First-principles data

PBEsol+DMFT run on orthorhombic NbWCN (#31) finished: γ = 1.228 mJ/(mol K²)
PBEsol+DMFT run on tetragonal CoNi2 (#139), -0.5% biaxial strain in the (001) plane finished: γ = 71.85 mJ/(mol K²)